Simulation summary

compound & symmetry & case & method & remark & result \\
\hline
Be₂MnSi & I-4m2 & - & DFT-r2SCAN & - & shear modulus 145 GPa; Young's modulus 330 GPa \\
Be(H₂PO₂)₂ (beryllium phosphinate) & P4₁2₁2 & - & r²SCAN+rVV10 and r²SCAN & signs depend on the cell's orientation & piezoelectric stress coefficient (e14) 0.03 C/m² \\
ZrCo5Si3 & P63/m & - & DFT-r2SCAN & - & formation energy -0.52 eV per atom \\
MgHg2ZnTe4 & Pmm2 & - & DFT-PBEsol & - & lowest optical phonon at the zone centre (negative if imaginary) 23.71 cm⁻¹ \\
orthorhombic Pd₃Te₂(010)/half-Heusler NbFeSb(110) interface & - & - & r²SCAN+rVV10 & - & shortest distance across 2.55 Å; interface dipole 1.04 eV \\
H₉N₃S₄W & Pnma & - & r²SCAN+rVV10 & - & nearest neighbours (N–H) 1.02 Å; nearest neighbours (W–S) 2.18 Å \\
monoclinic hafnium(IV) oxide & - & complex formed by Ba on the Hf site and N on the O site & DFT-HSE06 & Ba_Hf–N_O(+4) may not be converged; the host may rearrange around Ba_Hf–N_O(+4); shallow levels aren't counted & highest stable charge 4 e \\
Mg₂Pt & I4/mcm & - & DFT-r2SCAN & - & superconducting temperature at other mu star (0.10) 0.00 K; superconducting temperature at other mu star (0.16) 0.00 K \\